Computed values

[HSEsol] orthorhombic cesium trichlorogermanate (CsGeCl3) [Cmc2_1]: magnetic moment per formula unit = 0.00 μB
[r2SCAN+rVV10] monoclinic Pb2Au4SeS3 [P2_1]: magnetic moment per formula unit = 0.00 μB
[PBE+U] tetragonal MnCoNiF6 [P4_2nm]: magnetic moment = 0.00 μB per formula unit
[DFT (r2SCAN)] tetragonal Li4Pd2PbGe [I-42d]: net magnetic moment = 0.00 μB per formula unit
[DFT (r2SCAN)] YRu2O6 [P-31m]: net moment = 0.00 μB/formula unit
[DFT (r2SCAN)] coesite-type phosphoryl nitride: magnetic moment = 0.00 μB/formula unit
[DFT (r2SCAN)] CrFeNi2 [P42/mmc] (remark: the magnetic order is undecided): total spin moment per formula unit = 0.39 μB
[DFT-PBE] orthorhombic KBBr4 [Cmcm]: net moment per formula unit = 0.00 μB
[WC] tetragonal ZrTaCoSi2 [I-4m2] (remark: another spin order may be lower): total magnetic moment per formula unit = 1.56 μB
[r2SCAN+U+rVV10] FePCl8 [Pbcm]: total magnetic moment per formula unit = 0.00 μB
[DFT (r2SCAN)] trigonal Ca6Tc3O14 [P3]: magnetic moment = 1.00 μB/formula unit
[hybrid DFT (HSE06)] Co3Ag2Ni3 [P3m1] (remark: another spin order may be lower): net magnetisation = 8.53 μB per formula unit
[hybrid DFT (HSE06)] triclinic Cs4TlZr7Ti4Nb7O42 [P1]: magnetic moment = 0.00 μB per formula unit
[r2SCAN+U] C-type chromium(III) metaphosphate (remark: the magnetic order is undecided): net moment m per formula unit = 3.00 μ_B
[DFT (r2SCAN)] tetragonal Hf2Mn5AlB2 [P4/mbm]: total magnetic moment = 9.24 μB/formula unit
[BEEF-vdW] cubic ZrFe4Au [F-43m]: net moment per formula unit = 8.48 μB
[DFT-PBEsol] rhombohedral RuRh2Co [R-3m] (remark: another spin order may be lower): total magnetic moment per formula unit = 1.86 μB
[hybrid DFT (HSE06)] trigonal Cu2InGaO4 [P-3m1]: magnetic moment per formula unit = 0.00 μB
[r2SCAN+U] monoclinic MnGeF4 [C2/c]: net magnetic moment = 0.00 μB per formula unit
[DFT (LDA)] hexagonal ZrNiAl [P-62m]: total magnetic moment = 0.00 μB/formula unit
[r2SCAN+rVV10] orthorhombic NiOBr [Pmmn]: net moment m per formula unit = 1.00 μ_B
[DFT (r2SCAN)] monoclinic BaCuN [C2/c]: net moment per formula unit = 0.00 μB
[DFT (r2SCAN)] monoclinic Sc3NiGa [C2/m]: net magnetic moment = 0.76 μB per formula unit
[DFT (r2SCAN)] trigonal LiCu(CN)2 [P31m]: net moment per formula unit = 0.00 μB
[DFT (r2SCAN)] monoclinic TcRh4Ga5 [C2/m]: net magnetic moment = 0.00 μB per formula unit
[LDA+U] trigonal CoZnOS [P3m1] (remark: another spin order may be lower): net moment per formula unit = 3.00 μB
[DFT (r2SCAN)] LiMg4MnTi18N24 [Immm]: total spin moment = 0.00 μB/formula unit
[DFT (r2SCAN)] Ba2GdSbO6 [Fm-3m] (remark: other calculations of this phase find no net moment): magnetic moment = 7.0 μB/formula unit
[DFT (r2SCAN)] monoclinic Hf3TiN5 [C2/m]: magnetic moment = 0.00 μB per formula unit
[r2SCANh] RbNaLaTaO5 [P4/nmm]: total magnetic moment = 0.00 μB/formula unit
[r2SCAN+U] monoclinic Co2OF3 [C2/m]: magnetic moment = 0.50 μB per formula unit
[DFT (r2SCAN)] monoclinic V3Te4 [C2/m] (remark: the magnetic order is undecided): net moment = 7.01 μB/formula unit